First-principles data

Ta3Nb3Ir2 [Pmm2] by r²SCAN -> convex hull distance ΔE_hull 0.0 meV atom⁻¹, cohesive energy per atom 7.69 eV/atom, total DOS at the Fermi energy 0.41 per eV per atom, bare linear specific-heat coefficient γb 7.76 mJ/(mol K²), D_calc 14.7 g/cc, ΔEf with SOC -0.536 eV/atom
TiNbMn2 intermetallic [P4/mmm] by PBEsol+DMFT -> Sommerfeld coefficient γ 11.424 mJ/(mol K²)